Simulation summary

| compound | space group | case | functional | result |
|---|---|---|---|---|
| Cs2AgBr2F2 | Cmce, orthorhombic | - | r²SCAN+rVV10 | heat of formation -1.85 eV per atom |
| scheelite-type RbReO4(101) | - | outermost layer Rb, subsurface O, from the bulk band edges | HSE06 hybrid DFT | surface electron affinity 1.80 eV |